Simulation summary

## GaAlSb2 [Pmn2_1]
PET-OMat-S (machine-learned potential) results
unit cell volume (8 atoms): 241.2 Å³
volume per atom: 30.15 Å³

## YGa3 [Pm-3m]
PET-OMAD-S (machine-learned potential) results
unit cell volume (4 atoms): 74.54 Å³
volume per atom: 18.64 Å³

## Cs2CoFeO6 [Pm]
r2SCAN+U results
unit cell volume (Z = 1): 203.6 Å³

## Ti2Li [I4/mmm]
PET-OMat-S (machine-learned potential) results
unit cell volume: 108.6 Å³
number of formula units Z: 2